Computed values

[DFT (LDA)] GeSi3C6 (Cm, monoclinic): volume of the unit cell = 191.8 Å³, number of formula units Z = 2
[PET-OMAD-S (machine-learned potential)] Zr2Cd (I4/mmm): cell volume V = 127.8 Å³, number of formula units Z = 2
[PET-MAD-S 1.6 (machine-learned potential)] ZnIr2Pd5 (Imma, orthorhombic): unit cell volume = 461.4 Å³, number of formula units Z = 4
[MACE-MPA-0 (machine-learned potential)] Tl2BaPtO4 (I-4m2, tetragonal): unit cell volume = 303.2 Å³, number of atoms in the cell = 16
[DFT (r2SCAN)] LuPaPt2 (Pmmn): volume of the unit cell = 173.4 Å³, number of formula units Z = 2
[DFT (PBEsol)] BeCd3Te4 (P-43m): volume of the unit cell = 245.7 Å³, number of atoms in the cell = 8, volume per atom = 30.71 Å³
[GFN1-xTB (tight binding)] Pd7Al (I4/mmm): volume of the unit cell (16 atoms) = 246.7 Å³
[PET-OMAD-S (machine-learned potential)] W2IrRh5 (Amm2, orthorhombic): cell volume = 223.0 Å³, number of atoms in the cell = 16